We ran r²SCAN shifted to the HSE06 gap on Rb₃Pa₃UN₈ in R3̄m and found that its direct-transition absorption onset at α = 1 × 10⁴ cm⁻¹ is 3.46 eV, its computed energy difference ΔE (absorption onset minus band gap) is 0.39 eV, its direct-transition absorption onset at α = 10 × 10⁴ cm⁻¹ is 3.79 eV, its direct-transition absorption coefficient α(589 nm) is 0.00 per μm and its theoretical maximum power conversion efficiency of a 0.5 μm thick solar cell from direct absorption is 1.5 %.
We ran r²SCAN+D3(BJ) on Ca2Sn3O8 in C2/m (+1% uniaxial strain along [010]) and found that its computed VBM–CBM gap is 3.2 eV.
When NbCoRhGa in F4̄3m is calculated with r2SCAN, the L* (CIELAB colour) is 79, the colour parameter a* is -1, the b* coordinate in CIELAB colour space is 1 and the CIELAB chroma is 2.
We ran r²SCAN+rVV10 on the (001) surface of Ba2SrAs2 in P21/c and found that its surface energy per unit area is 0.6 J/m².